Computed values

crystal	space group	method	result
CoRhSi4	P4/mmm	DFT (r2SCAN)	unit cell volume (6 atoms) 81.79 Å³
SrCuZnGa	R3m, no. 160	DFT-PBEsol	cell volume V (hexagonal axes, 12 atoms) 255.8 Å³
ThSiS	P4/nmm	DFT-PBE	volume of the unit cell (Z = 2) 131.9 Å³; volume per atom 21.98 Å³
Cr3Co3Ge2	P-6m2	DFT-PBE	volume of the unit cell 93.25 Å³; number of formula units Z 1
KNdAg₆Sc₃NbO₁₂	P312, no. 149	DFT (r2SCAN)	volume of the conventional unit cell (Z = 1) 363.1 Å³; volume per atom 15.13 Å³
Ti₄CuO₂	Cmcm, no. 63	DFT (r2SCAN)	volume of the unit cell (28 atoms) 335.2 Å³
Cs₄TaAsS₃	P2₁, no. 4	HSE06+D3	unit cell volume (18 atoms) 640.8 Å³
A15 V₃Au	-	DFT-PBEsol	unit cell volume (Z = 2) 111.1 Å³
InSc₃O₆	Cm, no. 8	DFT-PBE	unit cell volume 273.0 Å³; number of atoms in the cell 20
YTl	R-3m	DFT (LDA)	unit-cell volume (hexagonal axes) 151.5 Å³; number of formula units Z 3
cubic perovskite potassium niobium oxide	-	PBE0	volume of the conventional unit cell (Z = 1) 63.02 Å³
Li2TbGa	Fm-3m	DFT (r2SCAN)	unit cell volume 285.6 Å³; number of atoms in the cell 16; volume per atom 17.85 Å³